Calculated properties

## Ti5Ir3 in P4/mmm
r2SCAN meta-GGA results
mean interband ε2 from 800 to 2500 nm: 41

## Ho2Rh3Ge5 in Ibam
r2SCAN meta-GGA results
mean interband ε2 from 800 to 2500 nm: 29

## Hf4In5Al in P4/m
r2SCAN meta-GGA results
mean interband ε2 from 800 to 2500 nm: 31

## Y4SiTe3 in Cmmm
r2SCAN+rVV10 results
mean interband ε2 from 800 to 2500 nm: 6.2

## SbSe2 in Cmcm
r2SCAN+rVV10 results
mean interband ε2 from 800 to 2500 nm: 32

## Hf4Ru3Rh in I4/mmm
r2SCAN meta-GGA results
mean interband ε2 from 800 to 2500 nm: 29

## La3Ga2Sn3 in Cmcm
r2SCAN meta-GGA results
mean interband ε2 from 800 to 2500 nm: 30

## BaAu4Ga in C2/m
r2SCAN meta-GGA results
mean interband ε2 from 800 to 2500 nm: 45